When Na₂Ag₂Br₃I [No. 123] is calculated with PBE0, the unit cell volume is 217.0 Å³ and the number of formula units Z is 1. When Ni10CuPd [P-6m2] is calculated with MACE-MPA-0 (machine-learned potential), the volume of the conventional unit cell (12 atoms) is 137.7 Å³.